DFT results

Crystal & Method & Unit cell volume [Å³] & Number of atoms in the cell \\
\hline
tetragonal LaOCl & PBE & 119.1 & 6 \\